formula & symmetry & system & method & remark & result \\
\hline
molybdenum iron germanide MoFeGe & F4̄3m, cubic & - & r2SCAN meta-GGA & - & volume 14.5 Å3/atom \\
HfTiS4 & C2/m & electrons & HSE06 + SOC & - & absolute Seebeck coefficient S(T = 900 K) at doping level N = 1e+18 cm⁻³ -595 uV/K; absolute Seebeck coefficient S(T = 900 K) at doping level N = 1e+19 cm⁻³ -553 uV/K; absolute Seebeck coefficient S(T = 900 K) at doping level N = 1e+20 cm⁻³ -358 uV/K; absolute Seebeck coefficient S(T = 900 K) at doping level N = 1e+21 cm⁻³ -176 uV/K \\
LaAlSe2 & Pm & at 300 K & r2SCAN meta-GGA & - & frequency below which phonons contribute 50% of κL in 100 nm grains 74 cm-1; frequency below which phonons contribute 90% of κL in 100 nm grains 132 cm-1 \\
Zn6S2Se3Te & P-4m2 & neutral Zn vacancy (site 3 of 3), 24-atom cell & DFT (PBEsol) & doubtful & total spin moment ms of the cell 0.467 μB; maximum site-projected spin moment 0.087 μB \\